First-principles data

crystal & space group & case & method & result \\
\hline
Zr$_{3}$NbAl$_{2}$C$_{2}$ & P$\bar{6}$m2, #187 & - & PBEsol+DMFT & Sommerfeld coefficient 6.104 mJ/(mol K²) \\
Mg$_{2}$Sn$_{2}$As$_{3}$P & C2, #5 & - & r2SCAN+rVV10 & vibrational entropy S$_{vib}$ at T = 50 K 34.4 J/(mol K); vibrational entropy S$_{vib}$ at T = 100 K 92.8 J/(mol K); vibrational entropy S$_{vib}$ at T = 200 K 192.0 J/(mol K); vibrational entropy S$_{vib}$ at T = 298 K 262.4 J/(mol K); vibrational entropy S$_{vib}$ at T = 600 K 395.2 J/(mol K); vibrational entropy S$_{vib}$ at T = 1000 K 496.0 J/(mol K) \\
CaPd$_{5}$ & P6/mmm, #191 & - & r2SCAN, harmonic, at constant volume & r2SCAN harmonic phonon heat capacity at 298 K 143.4 J/(mol K) \\
As$_{2}$TeSe$_{2}$ & P2$_{1}$/c, #14 & - & r2SCAN+rVV10, harmonic, at constant volume & r2SCAN harmonic phonon heat capacity at 298 K 119.0 J/(mol K) \\
CuMg$_{4}$O$_{5}$ & C2/m, #12 & - & r2SCAN & heat capacity at constant volume (50 K) 10 J/(mol K); heat capacity at constant volume (100 K) 53 J/(mol K); heat capacity at constant volume (200 K) 142 J/(mol K); heat capacity at constant volume (298 K) 189 J/(mol K); heat capacity at constant volume (600 K) 232 J/(mol K); heat capacity at constant volume (1000 K) 243 J/(mol K) \\
CsBeAsO$_{4}$ & Pna2$_{1}$, #33 & - & r2SCAN & heat capacity at constant volume (50 K) 32.9 J/(mol K); heat capacity at constant volume (100 K) 60.9 J/(mol K); heat capacity at constant volume (200 K) 98.7 J/(mol K); heat capacity at constant volume (298 K) 123.2 J/(mol K); heat capacity at constant volume (600 K) 156.1 J/(mol K); heat capacity at constant volume (1000 K) 167.3 J/(mol K) \\
Sc2TiO & P63/mmc & -1% biaxial strain in the (0001) plane & PBEsol+DMFT & Sommerfeld coefficient 9.576 mJ/(mol K²) \\
La$_{2}$NiCuSi$_{4}$ & Amm2, #38 & +2.4% biaxial strain in the (001) plane, other dimensions held & PBEsol+DMFT & Sommerfeld coefficient 5.432 mJ/(mol K²) \\
VWMoMn & F-43m & - & r2SCAN & E$_{hull}$ 105 meV/atom; atomization energy per atom 5.39 eV per atom; N(E$_{F}$) 0.63 per eV per atom; γ$_{bare}$ 5.88 mJ/(mol K²); density 11.15 g cm⁻³; formation energy E$_{f}$ calculated with spin–orbit coupling (SOC) -0.008 eV per atom \\
Ti$_{2}$CuZn$_{3}$ & Fmmm, #69 & - & r2SCAN & E$_{hull}$ 54 meV/atom; atomization energy per atom 3.15 eV per atom; N(E$_{F}$) 0.43 per eV per atom; γ$_{bare}$ 6.12 mJ/(mol K²); density 6.77 g cm⁻³ \\
WC-type zirconium monotelluride (ZrTe) & - & - & r2SCAN & vibrational entropy S$_{vib}$ at T = 50 K 6.0 J/(mol K); vibrational entropy S$_{vib}$ at T = 100 K 23.0 J/(mol K); vibrational entropy S$_{vib}$ at T = 200 K 50.8 J/(mol K); vibrational entropy S$_{vib}$ at T = 298 K 69.4 J/(mol K); vibrational entropy S$_{vib}$ at T = 600 K 103.4 J/(mol K); vibrational entropy S$_{vib}$ at T = 1000 K 128.6 J/(mol K) \\
CaGa8 & I4/mmm & - & r2SCAN & E$_{hull}$ 172 meV/atom; atomization energy per atom 2.82 eV per atom; N(E$_{F}$) 0.35 per eV per atom; γ$_{bare}$ 7.38 mJ/(mol K²); density 5.77 g cm⁻³ \\
MgBe$_{2}$Te$_{3}$ & Cc, #9 & - & PET-OMAD-S (machine-learned potential) & lowest optical phonon frequency at Γ (imaginary shown as negative) 52.68 1/cm; direction-averaged CLTE at room temperature 7.750 10⁻⁶/K; thermodynamic Grüneisen parameter γ$_{th}$ at room temperature 0.792; isobaric heat capacity at room temperature 131.34 J/(mol K); absolute entropy at 298.15 K 184.44 J/(mol K) \\
Pd$_{3}$Pb$_{2}$Te & Cmcm, #63 & - & r2SCAN, harmonic, at constant volume & r2SCAN harmonic phonon heat capacity at 298 K 147.0 J/(mol K) \\
NaBa$_{3}$IrO$_{6}$ & R$\bar{3}$c, #167 & - & r2SCAN & vibrational entropy S$_{vib}$ at T = 50 K 26 J/(mol K); vibrational entropy S$_{vib}$ at T = 100 K 87 J/(mol K); vibrational entropy S$_{vib}$ at T = 200 K 199 J/(mol K); vibrational entropy S$_{vib}$ at T = 298 K 287 J/(mol K); vibrational entropy S$_{vib}$ at T = 600 K 462 J/(mol K); vibrational entropy S$_{vib}$ at T = 1000 K 598 J/(mol K) \\
D019 WCo$_{3}$ & P6$_{3}$/mmc, #194 & -3% uniaxial strain along [0001], other dimensions held & PBEsol+DMFT & Sommerfeld coefficient 15.524 mJ/(mol K²) \\
pure PdSn$_{2}$ & - & - & r2SCAN & volumetric change from elements to compound -6.52 %; enthalpy of formation -121.5 kJ/mol; decomposition energy (compound minus competing phases) -7.2 kJ/mol; elastic modulus 89.1 GPa; K 93 GPa; G 33 GPa \\
YSnBi & Cmcm, #63 & - & r2SCAN+rVV10 & E$_{hull}$ 62 meV/atom; atomization energy per atom 4.15 eV per atom; N(E$_{F}$) 0.33 per eV per atom; γ$_{bare}$ 2.34 mJ/(mol K²); density 8.29 g cm⁻³; formation energy E$_{f}$ calculated with spin–orbit coupling (SOC) -0.687 eV per atom \\
Ba$_{2}$Nb$_{5}$O$_{9}$ & P4/mmm, #123 & +1.5% biaxial strain in the (100) plane & PBEsol+DMFT & Sommerfeld coefficient 9.18 mJ/(mol K²) \\
TiIrSi & Pnma, #62 & - & PBEsol+DMFT & Sommerfeld coefficient 6.777 mJ/(mol K²) \\
Zr5Si4 & P41212 & - & r2SCAN, harmonic & r2SCAN vibrational entropy at 298 K 231.3 J/(mol K); r2SCAN maximum zone-center phonon frequency without the nonanalytic correction 401 1/cm; r2SCAN imaginary soft-mode frequency (most negative value, 0 if none) 0 1/cm; r2SCAN wavenumber of the lowest Γ-point optical phonon (negative when imaginary) 85 1/cm; average phonon frequency ⟨ω⟩ calculated with r2SCAN 232 1/cm; r2SCAN zero-point vibrational energy 43.2 meV/atom \\
CaHfRh & P4/nmm & - & r2SCAN & E$_{hull}$ 87 meV/atom; atomization energy per atom 5.17 eV per atom; N(E$_{F}$) 0.98 per eV per atom; γ$_{bare}$ 6.93 mJ/(mol K²); density 7.26 g cm⁻³; formation energy E$_{f}$ calculated with spin–orbit coupling (SOC) -0.546 eV per atom \\
Pd6Cu5Sn & Cmmm & - & r2SCAN & E$_{hull}$ 0.0 meV/atom; atomization energy per atom 4.20 eV per atom; N(E$_{F}$) 0.22 per eV per atom; γ$_{bare}$ 6.4 mJ/(mol K²); density 10.72 g cm⁻³; formation energy E$_{f}$ calculated with spin–orbit coupling (SOC) -0.248 eV per atom \\
Pt6CuZn10 & P-31m & - & r2SCAN & E$_{hull}$ 89 meV/atom; atomization energy per atom 3.53 eV per atom; N(E$_{F}$) 0.29 per eV per atom; γ$_{bare}$ 11.7 mJ/(mol K²); density 12.69 g cm⁻³; formation energy E$_{f}$ calculated with spin–orbit coupling (SOC) -0.403 eV per atom \\